We ran r²SCAN on Na₂Cu(SO₄)₂·2H₂O [P2₁/c] and found that its minimum H–O interatomic distance is 0.99 Å, its minimum S–O interatomic distance is 1.47 Å, its minimum Cu–O interatomic distance is 1.94 Å and its minimum Na–O interatomic distance is 2.38 Å.
When BePo [F4̄3m] is calculated with HSE06 with spin-orbit coupling where it matters, averaged at 300 K, over all directions, the average effective mass of holes with the HSE06 hybrid functional is 0.27 m0.
We ran r²SCAN on Ca₂Al₃Sn [R3̄m] (remark: metallic, and in good metals electrons carry most of the heat) and found that its Pugh's ratio B/G is 1.45, its longitudinal sound velocity is 5.57 km s⁻¹, its v_t is 3.34 km s⁻¹, its v_m is 3.69 km s⁻¹, its T_D is 389 K and its κ_min is 0.85 W/(m K).
We ran r²SCAN on NdRu₂B₂ [Fddd] and found that its imaginary part of the interband dielectric function at 0.5 eV is 46, its imaginary part of the interband dielectric function at 0.75 eV is 29, its imaginary part of the interband dielectric function at 1 eV is 22, its imaginary part of the interband dielectric function at 1.25 eV is 21, its imaginary part of the interband dielectric function at 1.5 eV is 22 and its imaginary part of the interband dielectric function at 2 eV is 24.
When Bi₂NiRhO₆ [P2₁/c] is calculated with HSE06, the theoretical lowest direct bandgap is 0.54 eV.
When Cr₈N [P4₂/mnm] is calculated with r²SCAN, the magnetic moment per atom is 0.00 μB per atom.
We ran r2SCAN+rVV10 with HSE06 band edges on a Pm3̄n Nb₃Te (100) contact on Cm AlGa₃N₄ (010) [wurtzite (11-20)] (remark: this method failed a lab check: a barrier's change between two metals on one substrate) and found that its φ_Bn is 1.48 eV and its φ_Bp is 2.25 eV.
When MgZrO3 [R3c] is calculated with r²SCAN, the high-frequency edge of the phonon DOS is 757 cm^-1, the ω_LO,max at Γ is 757 cm^-1, the mean phonon frequency is 370 cm^-1, the Debye characteristic temperature from the first moment of the phonon spectrum is 710 K, the maximum phonon gap width Δω_max is 128 cm^-1 and the energy of zero-point lattice vibrations is 68.8 meV/atom.
When the point defect V_Mn (q = 0) in BaMn₂Ge₂ [I4/mmm] (under manganese-rich conditions) is calculated with r²SCAN, the formation energy is 1.60 eV.
When the point defect In_Al (site 1 of 3) in Al₃B₃P₄As₂ [Cm] (on 1 of 6 sublattice sites) is calculated with r²SCAN, the a is 19.14 Å, the unit cell dimension b is 3.597 Å, the lattice parameter c is 6.269 Å, the mean dopant-site bond length (CN = 4) is 2.473 Å and the volumetric strain based on volume per atom is 1.965 %.
We ran r²SCAN on NiPdGe₂ [Pmn2₁] and found that its ρλ along the worst axis is 17.9 ×10⁻¹⁶ Ω m².
When Li3PmHo2Te6 [C2/m] is calculated with r2SCAN+rVV10, the number of electrons in occupied 5d states per Pm atom is 1.9, the number of electrons in occupied 5d states per Ho atom is 1.9, the number of electrons in occupied 5s states per Te atom is 1.7, the barycentre of the filled part of the Te 5s band referenced to the valence band edge E_v is -10.44 eV, the number of electrons in occupied 5p states per Te atom is 4.8 and the barycentre of the filled part of the Te 5p band referenced to the valence band edge E_v is -2.02 eV.
We ran r²SCAN on LiH₂PO₃ [Pna2₁] and found that its elastic tensor component C44 is 14.3 GPa, its elastic tensor component C55 is 15.9 GPa and its elastic tensor component C66 is 18.1 GPa.
We ran r²SCAN on YCuOS [P4/nmm] and found that its shear modulus is 42.6 GPa, its modulus of elasticity in tension is 112 GPa, its Poisson ratio is 0.31, its crystallographic density D_x is 5.50 g/cm3, its hydrostatic bulk modulus is 97.5 GPa and its A^U is 0.89.
When CrMoAs₄ [P6̄m2] (1/1 superlattice) is calculated with GGA-PBEsol, the ΔH_f is -0.10 eV per atom.
When BaTb₂O₄ [Pnma] is calculated with r²SCAN, the electron effective mass along b is 0.40 m0, the electron effective mass m_e* along the c direction is 0.86 m0 and the electron effective mass along the a axis is 1.1 m0.